Calculated properties

KCoS2 (space group R-3m) | diffusion Monte Carlo on cohesion (with LDA's fixed nodes) | atomisation energy per atom calculated with diffusion QMC 3.14 eV per atom
anti-Ruddlesden-Popper Ca4Sb2O | diffusion Monte Carlo on cohesion (with LDA's fixed nodes) | atomisation energy per atom calculated with diffusion QMC 3.96 eV per atom
B4C (space group Cm) | diffusion Monte Carlo on cohesion (with LDA's fixed nodes) | atomisation energy per atom calculated with diffusion QMC 6.47 eV per atom; vs experiment: B4C (R-3m): cohesive energy = 3020 kJ/mol
rock salt barium sulphide | diffusion Monte Carlo on cohesion (with LDA's fixed nodes) | atomisation energy per atom calculated with diffusion QMC 4.83 eV per atom; vs experiment: cohesive energy = 218 kcal/mol